With HSE06, we obtain for MnSnS4 (P2/m) (alternating spin-up and spin-down (100) planes) a calculated band gap of 0.6 eV.
With optB88-vdW, we obtain for Sc2IrNi2Pt (C2/c) a calculated band gap of 0.0 eV.
Calculations on C8H9IN2O3 (P-1) with HSE06+D3 yield a calculated band gap of 4.2 eV.
Calculations on HfSn2S6 (R-3) with LDA yield a calculated band gap of 0.4 eV.
With r2SCAN, we obtain for Pd8Bi2Se (C2/m) a calculated band gap of 0.0 eV.
Calculations on ZrSn2S2Se4 (P3m1) (+2.4% axial strain along [0001] at fixed cross-section) with TASK yield a calculated band gap of 1.2 eV.
With HSE06, we obtain for Gd3VO7 (C2221) a calculated band gap of 2.9 eV.
Calculations on Na3GaS3 (P21/c) with HSE06 yield a calculated band gap of 4.0 eV.
With HSE06, we obtain for Ba4AsS2Br (P2/m) a calculated band gap of 1.0 eV.
Calculations on Hf2TiCo2Pd2As4 (Pm) with HSE06 yield a calculated band gap of 0.0 eV.
With HSE06, we obtain for SrCa2BiP (P4/mmm) a calculated band gap of 0.4 eV.
With HSE06, we obtain for Sr2LaYSe4 (P2/m) a calculated band gap of 0.0 eV.